First-principles data

BiRu2O7 [I212121], (110) surface; r2SCAN; specific surface energy: 0.22 J m-2
Nb3O7F [Pmmn, No. 59], (100)-oriented surface; r2SCAN; specific surface energy: 0.63 J m-2
SmCu3Fe4O12 [Im-3], (301) surface; r2SCAN; specific surface energy: 1.36 J m-2
Nb8Ge [Fmmm, No. 69], (100)-oriented surface, 9.2 Å slab; r2SCAN; specific surface energy: 2.14 J m-2